Simulation summary

[r2SCAN, of the electrons alone, at long wavelengths] CuSCN (space group P63mc): birefringence δ = 0.580, optical refractive index = 2.161
[r2SCAN, of the electrons alone] IrICl2 (space group C2/m): birefringence δ = 0.506, optical refractive index = 2.335
[r2SCAN, of the electrons alone, at long wavelengths] Lu2CdTe4 (space group #227): birefringence δ = 0.000, optical refractive index = 2.875
[r2SCAN, of the electrons alone] CuBr (space group #225): birefringence δ = 0.000, optical refractive index = 2.642; vs observed: CuBr (cubic, F-43m): refractive index 2.116 (at 589 nm)